DFT results

compound; space group; system; method; remark; result
Pd8ZnSb2; Immm; (010) surface, slab: large; RPBE; -; "E_ad of H using RPBE -0.38 eV; E_ad of S using RPBE -1.707 eV; RPBE adsorption energy difference E_ads(H) − E_ads(S) 1.33 eV"
cubic Ni4O3(1 0 0) surface; Pm-3m, #221; -; RPBE; -; E_ad of H using RPBE -0.02 eV
rock salt zirconium nitride(1 0 0) surface; -; slab: large; RPBE; -; E_ad of H using RPBE -0.02 eV
delta′-dititanium nitride(1 1 2) surface; I4_1/amd, #141; slab: large; RPBE; -; E_ad of H using RPBE -1.054 eV
AgZn3; P-6m2; (10-10) surface; RPBE; relaxed again to a volume 9% larger than its try's; E_ad of H using RPBE 0.46 eV